Ni<sub>5</sub>ZnAl<sub>4</sub> (No. 123) by r²SCAN => calculated E<sub>g</sub> 0.00 eV